First-principles data

## Ti5NbPt2 in P-4m2
r2SCAN meta-GGA results
nearest neighbours (Ti–Nb): 2.50 Å
nearest neighbours (Ti–Ti): 2.54 Å
nearest neighbours (Ti–Pt): 2.79 Å

## Mg2V2O7 in C2/m
B3LYP results
theoretical band gap: 4.17 eV

## TiNbSnC in P6_3mc
PET-MAD-S 1.6 (machine-learned potential) results
bulk modulus: 126 GPa

## ScIrSi in Pnma
r2SCAN meta-GGA results
reflectance (450 nm): 44 %
reflectance (550 nm): 45 %
reflectance (633 nm): 45 %
reflectance (650 nm): 44 %

## PdCuAuAl in F-43m
r2SCAN meta-GGA results
reflectance (450 nm): 45 %
reflectance (550 nm): 62 %
reflectance (633 nm): 82 %
reflectance (650 nm): 88 %

## SnP3 in R-3m, free carriers (electrons)
HSE06 with spin–orbit coupling results
Seebeck coefficient at 900 K (doping 1e+18 per cm³): 7 μV/K
Seebeck coefficient at 900 K (doping 1e+19 per cm³): 7 μV/K
Seebeck coefficient at 900 K (doping 1e+20 per cm³): 7 μV/K
Seebeck coefficient at 900 K (doping 1e+21 per cm³): 9 μV/K

## Mg2Rh3Sn2 in R3m
r2SCAN meta-GGA results
permittivity at 633 nm (ε1): -7.0
permittivity at 633 nm (ε2): 16

## La3BeTiS7 in P63
HSE06 hybrid DFT results
sizes of the largest moments within atomic spheres (Ti): 0.65 μB

## YPSe3S in P-1, Mg-on-Y substitution
r2SCAN+rVV10 with HSE06 band edges results
remark: further charges may be stable
transition level above valence band (0/-1): 0.85 eV
transition level below conduction band (0/-1): 1.29 eV

## Pb3ZrTi2O9 in Pmm2
r2SCAN meta-GGA results
refractive indices for light polarised (along a): 2.433
refractive indices for light polarised (along b): 2.442
refractive indices for light polarised (along c): 2.373

## Rb3NaI8 in Cm
DFT (PBEsol) results
remark: doubtful
hole mass (harmonic mean over directions): 0.329 m_e

## Lu2Mo4O15 in P2_1/c
r2SCAN meta-GGA results
mean Bader charge (Lu): 2.33 e
mean Bader charge (Mo): 2.78 e
mean Bader charge (O): -1.05 e

## MnFeAl2, (110) film, about 8 Å thick, with V for the outermost Al
DFT (PBEsol) results
remark: doubtful
net moment: 0.45 μB per atom

## CdS0.875Se0.125/CdS0.625Se0.1875Te0.1875 heterojunction on a (001) InP substrate
HSE06 with spin–orbit coupling results
electron barrier from the first layer into the second: 0.018 eV
hole barrier from the first layer into the second: -0.552 eV
theoretical first layer's gap: 1.969 eV
theoretical second layer's gap: 1.434 eV

## Sc4FePt3 in P4/mmm
r2SCAN meta-GGA results
states at the Fermi level per eV per atom of its element (Sc 3d): 0.48
states at the Fermi level per eV per atom of its element (Fe 3d): 1.77
states at the Fermi level per eV per atom of its element (Pt 5d): 0.19

## Ti5In4 in I4/mmm, (110) surface, 14.3 Å film
DFT (PBEsol) results
work function: 4.50 eV